Calculated properties

| compound | method | W_sep [J m⁻²] | minimum distance across the interface d_min [Å] | interface dipole Δ [eV] |
|---|---|---|---|---|
| barium stannate (110)/AlGaAs2(100) [zincblende (110)] interface | r2SCAN+rVV10 | 1.94 | 1.80 | -0.97 |